First-principles data

crystal; space group; case; theory; lattice thermal conductivity within one 100 nm grain (a) [W/(m K)]; lattice thermal conductivity within one 100 nm grain (b) [W/(m K)]; lattice thermal conductivity within one 100 nm grain (c) [W/(m K)]
CoMn4O8; C2/m; at 300 K; r²SCAN+U; 8.7; 11; 4.0
YCuO3; Pnma; at 300 K; r2SCAN; 3.9; 9.6; 5.8
Mn2GeO4; Pnma; at 600 K; r²SCAN+U; 1.2; 2.2; 2.1
SrRu3O9; P21/m; at 600 K; r2SCAN; 2.4; 4.2; 2.3
orthorhombic SiP2; Pbam; at 300 K; r²SCAN+rVV10; 5.9; 1.0; 40
B8O; Cm; at 300 K; r2SCAN; 33; 31; 24
RbK3Au2As2; Pm; at 300 K; r²SCAN+rVV10; 0.78; 0.70; 0.79
RuAsTe; P2_1/c; at 300 K; r2SCAN; 11; 12; 12